First-principles data

Crystal, Symmetry, Functional, Spin magnetisation [T]
Cu₃Pt₁₂Fe, "P4/mmm, #123", r²SCAN + spin-orbit coupling, 0.25
Ni₁₄FeAs, "P4/mmm, #123", r²SCAN + spin-orbit coupling, 0.81
V₂Rb₃Br₉, "P6₃/mmc, #194", r²SCAN + spin-orbit coupling, 0.11
MnFe5Rh6, Cmmm, r²SCAN + spin-orbit coupling, 1.95
TiNiSi-type NiMnGe, -, r²SCAN + spin-orbit coupling, 0.97
GaNi₅, "Cmmm, #65", r²SCAN + spin-orbit coupling, 0.41
AuPtPd₂, "R3̄m, #166", r²SCAN + spin-orbit coupling, 0.15
YFe2Ge2, I4/mmm, r²SCAN + spin-orbit coupling, 0.74
FeMn₂Cr, "P4/mmm, #123", r²SCAN + spin-orbit coupling, 0.94
ZnCoLa₂N, "P4/mmm, #123", r²SCAN + spin-orbit coupling, 0.19
Mn₃SiC, "Cmcm, #63", r²SCAN + spin-orbit coupling, 1.58
PbFCl-type EuBrF, "P4/nmm, #129", r²SCAN + spin-orbit coupling, 1.26